tetragonal Li2 Mg1 Pb1 S4 (No. 121) was studied in MACE-MPA-0 (machine-learned potential), where its minimum optical phonon frequency ω_min at the Γ point (imaginary modes negative) equals 91.91 cm-1.
monoclinic C₃H₆N₄O₃ (No. 15) was studied in r2SCAN+rVV10, where its mean C Bader volume equals 3.9 Å3, its mean H Bader volume equals 2.4 Å3, its mean O Bader volume equals 15.8 Å3 and its mean N Bader volume equals 14.0 Å3.
monoclinic C₂H₈Cl₂N₄NiS₂ (No. 9) was studied in r2SCAN+rVV10, where its b-axis hole effective mass equals 3.2 m0 and its mh* (∥ a) equals 3.7 m0.
hexagonal Hf6 Ni1 Sb2 (No. 189) was studied in GGA-PBEsol, where its magnetic moment equals 0.00 μB per atom.
rhombohedral N1 P3 Sr6 (No. 148) was studied in r²SCAN, where its enthalpy of formation equals -1.11 eV atom⁻¹.
Interstitial H in AgAu2TaTe4 (P-42m) was studied in the study of a defect in HSE06 (with r2SCAN+rVV10's lattice and size correction), where its depth of the defect donor level from the conduction band edge (HSE06 hybrid functional) equals 1.33 eV, its defect acceptor ionization energy EA − EV calculated with HSE06 equals 0.33 eV, its min(ET − EV, EC − ET) for the deepest defect level in HSE06 equals 0.33 eV and its HSE06 ΔE_form(H_i, q = +1) at the top of the valence band with the chemical potential taken from H₂ gas equals 1.66 eV.
Within r²SCAN, tetragonal Ir1 La2 O2 P2 Pd1 (No. 115) is found to have a bulk modulus B0 of 101 GPa.
monoclinic Mn9 Sc2 Si7 Tb3 (No. 6) was studied in GGA-PBE, where its lattice parameter along the a axis equals 9.684 Å, its unit-cell edge length b equals 4.040 Å, its cell parameter along the c axis equals 9.699 Å and its interaxial angle β in the conventional cell equals 119.6 °.